DFT results

1. platinum disulfide (PtS2) [P-3m1, trigonal]: LDA volume of the unit cell (3 atoms) 50.19 Å³, volume per atom 16.73 Å³
2. Pt4InGa [P-6m2]: LDA volume of the unit cell (6 atoms) 92.15 Å³
3. Cu2KS4Ta [Ama2, orthorhombic]: r²SCAN volume of the unit cell (Z = 4) 757.8 Å³
4. LaScP [I4/mmm]: PET-OMAD-S (machine-learned potential) volume of the unit cell (Z = 4) 270.4 Å³
5. InP2N4 [P-62m]: HSE volume of the unit cell (14 atoms) 193.9 Å³
6. CuS2Y [P3m1, trigonal]: r2SCANh volume of the unit cell (4 atoms) 81.40 Å³, volume per atom 20.35 Å³
7. HgP4Sc4Te [R3m, rhombohedral]: GGA-PBEsol volume of the unit cell (hexagonal axes) 595.4 Å³, number of atoms in the cell 30
8. ScIn3N4 [Pm-3m]: GGA-PBE volume of the unit cell (8 atoms) 101.5 Å³
9. cobalt dioxide (CoO2) [P-3c1, trigonal]: r2SCAN+U+rVV10 volume of the unit cell (42 atoms) 432.2 Å³
10. AuPt4Ti5 [P4/mmm, tetragonal]: EAM (force field) volume of the unit cell (Z = 1) 165.0 Å³, volume per atom 16.50 Å³
11. Al2Ga4N3PSb2 [Pm, monoclinic]: MACE-MPA-0 (machine-learned potential) volume of the unit cell (12 atoms) 232.2 Å³
12. CaPb2Zr3O9 [Amm2]: MACE-MPA-0 (machine-learned potential) volume of the unit cell 453.1 Å³, number of formula units Z 2
13. Bi2NaSn [P4/mmm, tetragonal]: MACE-MPA-0 (machine-learned potential) volume of the unit cell (Z = 1) 118.1 Å³, volume per atom 29.52 Å³
14. LiMgAs [F-43m]: rSCAN volume of the unit cell (Z = 4) 235.1 Å³
15. SnTi3 [Pm-3m, cubic]: WC volume of the unit cell 70.40 Å³, number of formula units Z 1
16. pyrite cobalt disulfide: revPBE+D3 volume of the unit cell 157.8 Å³, number of atoms in the cell 12, volume per atom 13.15 Å³